First-principles data

r2SCAN+SOC run on In3V2NiSe6 (P-62m) (remark: another spin order may be lower) finished: net moment = 3.64 μB/formula unit
r2SCAN meta-GGA run on L12 Pt3Ag (Pm-3m) finished: net moment = 0.00 μB/formula unit
MS-B86bl run on Co4PdNi (P-6m2) (remark: another spin order may be lower) finished: net moment = 8.26 μB/formula unit
r2SCAN meta-GGA run on Zn3Se2S (Cc) finished: net moment = 0.00 μB/formula unit
MS0 run on BaRhBiO6 (P-31c) (remark: another spin order may be lower) finished: net moment = 2.00 μB/formula unit
HSEsol run on NiSO4·H2O (C2/c) (remark: in its own antiferromagnetic order) finished: net moment = 0.00 μB/formula unit
r2SCAN meta-GGA run on Rb3Se2S (P-62m) finished: net moment = 0.00 μB/formula unit
HSE06 hybrid DFT run on Cu2MnSiS3Se (Cm) (remark: another spin order may be lower) finished: net moment = 5.00 μB/formula unit
r2SCAN+U run on Sr2FeTiO6 (P4/mmm) finished: net moment = 4.0 μB/formula unit
r2SCAN meta-GGA run on V3Co5 (Cmmm) finished: net moment = 4.62 μB/formula unit
WC run on Pr2O3 (P-3m1) (remark: other calculations of this phase find no net moment) finished: net moment = 4.0 μB/formula unit
r2SCAN meta-GGA run on CaAu (Cmcm) finished: net moment = 0.00 μB/formula unit
DFT (PBEsol) run on FeCo3B2 (Fmm2) finished: net moment = 4.85 μB/formula unit
HSE06+D3 run on Li5SrMgBi3 (R3m) finished: net moment = 0.00 μB/formula unit
r2SCAN+rVV10 run on HgSnPo (P4/nmm) finished: net moment = 0.00 μB/formula unit
r2SCAN+rVV10 run on LiClO3 (C2/m) finished: net moment = 0.00 μB/formula unit